DFT results

zinc monoselenide (P6<sub>3</sub>/mmc, hexagonal) was studied in DFT (PBEsol), where its unit cell volume (4 atoms) equals 73.83 Å³ and its volume per atom equals 18.46 Å³.